Computed values

Formula  Symmetry  Functional  Result
Pb$_{5}$STe$_{4}$  I4/mmm, tetragonal  DFT-PBE  unit-cell volume 677.8 Å³; number of formula units Z 2
ZnCl2  R-3m  optB88-vdW  unit-cell volume (hexagonal axes) 195.8 Å³; number of atoms in the cell 9
AuBa  R-3m, rhombohedral  BEEF-vdW  unit-cell volume (hexagonal axes, 12 atoms) 513.8 Å³
ScKO$_{2}$  R-3m, rhombohedral  PET-OMat-S (machine-learned potential)  unit-cell volume (hexagonal axes) 168.9 Å³; number of formula units Z 3
epsilon-TiH$_{2}$  I4/mmm, tetragonal  DFT (LDA)  unit-cell volume 40.84 Å³; number of atoms in the cell 6
Ti$_{3}$W$_{5}$  P-4m2, tetragonal  DFT-PBEsol  unit-cell volume 126.8 Å³; number of atoms in the cell 8
Zn$_{2}$FeZr$_{3}$  P4/mmm, tetragonal  HSEsol  unit-cell volume (6 atoms) 105.4 Å³; volume per atom 17.57 Å³
Cd2SeTe  Pmmn  DFT-PBEsol  unit-cell volume 199.7 Å³; number of atoms in the cell 8